Task: estimate the r2SCAN+rVV10 result for Y2NbS5 [P1] (remark: the magnetic order is undecided).
Answer: net moment per formula unit 0.11 μB

Task: estimate the r2SCAN result for orthorhombic Cr₄S₅ [Cmc2₁].
Answer: net moment per formula unit 14.00 μB

Task: estimate the WC result for Sc3Co2Ga [P4/mmm] (remark: other calculations of this phase find no net moment).
Answer: net moment per formula unit 0.76 μB

Q: What does optB86b-vdW give for orthorhombic TlCl [Cmcm]?
A: The net moment per formula unit is 0.00 μB.

Task: estimate the r2SCAN+rVV10 result for monoclinic ScBa₂S₃ [C2/m].
Answer: net moment per formula unit 0.00 μB

Q: What does r2SCAN+U give for rhombohedral VCrF₆ [R3̄]?
A: The net moment per formula unit is 5.00 μB.

Task: estimate the r2SCAN result for monoclinic Sn₆Au₅ [C2/m].
Answer: net moment per formula unit 0.00 μB

Task: estimate the r2SCAN+rVV10 result for monoclinic GaLiAs₄ [P2₁/c].
Answer: net moment per formula unit 0.00 μB

Q: What does r2SCAN+U give for tetragonal BiFeAs₂O₈ [I4̄m2]?
A: The net moment per formula unit is 0.00 μB.

Task: estimate the r2SCAN+rVV10 result for monoclinic AuAsTe [C2/m].
Answer: net moment per formula unit 0.00 μB

Q: What does r2SCAN give for RuCo5Cu2 [P-6m2] (remark: another spin order may be lower)?
A: The net moment per formula unit is 9.43 μB.

Q: What does r2SCAN give for tetragonal Nb₂MgSi [P4bm] (remark: the magnetic order is undecided)?
A: The net moment per formula unit is 0.1 μB.

Q: What does r2SCAN give for OsBe2Si2 [R-3m]?
A: The net moment per formula unit is 0.00 μB.

Q: What does PBE give for triclinic Al₂Fe₃Si₃ [P1̄]?
A: The net moment per formula unit is 0.00 μB.

Q: What does r2SCAN give for tetragonal NpRbCs₂O₅ [P4/mmm]?
A: The net moment per formula unit is 0.00 μB.

Q: What does r2SCAN give for orthorhombic Co₂MnY₂ [Immm]?
A: The net moment per formula unit is 0.00 μB.

Task: estimate the r2SCAN+D3 result for FeSb2O4 [P42/mbc] (remark: D3 may have made this false; in its own antiferromagnetic order).
Answer: net moment per formula unit 0.00 μB

Q: What does r2SCAN give for Sb2Cr2O7 [Fd-3m] (remark: another spin order may be lower)?
A: The net moment per formula unit is 7.99 μB.

Task: estimate the r2SCAN+rVV10 result for tetragonal SnLi₂SiS₄ [I4̄2m].
Answer: net moment per formula unit 0.00 μB

Task: estimate the r2SCAN result for 2H-TaNaS₂.
Answer: net moment per formula unit 0.00 μB

Task: estimate the PBEsol result for SrMn2P2 [P-3m1] (remark: other calculations of this phase find no net moment).
Answer: net moment per formula unit 3.48 μB

Q: What does HSE06 give for ZrSn4O10 [P-1]?
A: The net moment per formula unit is 0.00 μB.

Q: What does r2SCAN give for half-Heusler NbIrGe [F-43m]?
A: The net moment per formula unit is 0.00 μB.

Q: What does r2SCAN+U give for rhombohedral ZrVO₇P [R3m]?
A: The net moment per formula unit is 0.00 μB.